Calculated properties

| Crystal | Symmetry | System | Theory | Remark | Result |
|---|---|---|---|---|---|
| Ba2Mg16Zn | No. 160 | - | r2SCAN | - | formation energy -0.1 eV/atom |
| La2MgPtO6 | R-3 | - | HSE06 | - | calculated band-gap energy 4.0 eV |
| ScZr2N3 (10-12) surface | No. 164 | - | r2SCAN | - | γ_surf 1.6 J/m² |
| Ba2Bi2O2Te3 | No. 12 | T/K = 300 | r2SCAN+rVV10 | - | percentage ratio of third-order to harmonic forces under classical thermal sampling 20; four-phonon scattering as a percentage of all scattering of heat-carrying phonons 14; 100 × κC/(κP + κC) 7 |
| Cu2OF2 | No. 72 | - | r2SCAN+U | - | maximum sphere-projected spin moment 0.69 μB; average spin splitting within 1 eV below the valence band maximum 0.059 eV; splitting between spin-up and spin-down bands averaged over the bottom 1 eV of empty states 0.007 eV; min E(other magnetic orders) − min E(altermagnetic orders) 0.9 meV per magnetic atom |
| Mn2FeCo2IrAl2 | No. 115 | - | r2SCAN+SOC | - | magnetic anisotropy energy density -3.21 MJ/m³; magnetic anisotropy energy (MAE) -0.40 meV per magnetic atom; spin magnetization 0.82 T |
| C8H18Cl2Cu2S2 | P21/c | - | r2SCAN+rVV10 shifted to the HSE06 gap | - | refractive index at 589 nm normal to the bc plane 1.82; refractive index nb at 589 nm 1.84; refractive index along the c axis at 589 nm 1.84 |
| Cs2Li2P2S6 | No. 12 | - | r2SCAN+rVV10 | - | effective mass of holes in the b direction 0.80 mₑ; hole effective mass mh* at 2° from [001] 2.4 mₑ; hole mass 2° off the bc-plane normal 13 mₑ |
| Zr3GeO8 | No. 121 | N_O center, 8i site at (0.21, 0.21, 0.41) | r2SCAN with HSE06 band edges | further charges may be stable | zero-phonon line energy E_ZPL for capture of an electron by the defect with charge 0 3.94 eV; Franck-Condon shift dFC for capture of an electron by a center of charge 0 1.33 eV; mean phonon energy of the q → q − 1 electron-capture transition with q = 0 52 meV; lower bound to the Huang-Rhys S factor for electron capture at a centre in charge state 0 25.9; PL peak position for radiative electron capture by the 0 charge state 2.61 eV |
| SrPTe3 | No. 14 | H_i center, at the defect's most favorable μ limit | r2SCAN+rVV10 with HSE06 band edges | - | formation energy E_f of the defect with charge +1 for a Fermi level at the top of the valence band 0.72 eV; formation energy E_f of the defect with charge 0 for a Fermi level at the top of the valence band 2.07 eV; formation energy E_f of the defect with charge -1 for a Fermi level at the top of the valence band 2.66 eV; formation energy E_f of the defect with charge -2 for a Fermi level at the top of the valence band 4.67 eV; formation energy E_f of the defect with charge -3 for a Fermi level at the top of the valence band 6.48 eV |
| SO2 | P212121 | at 4 GPa | PET-OMat-S+D3(BJ) (machine-learned potential) | - | lowest zone-center optical phonon frequency (negative if imaginary) 73.57 cm⁻¹ |
| MgNi4Ga3 | R-3m | - | PBEsol | - | mass density 7.97 g cm⁻³; energy above the lowest-energy combination of other phases 23 meV per atom; total DOS at the Fermi energy 0.42 per eV per atom |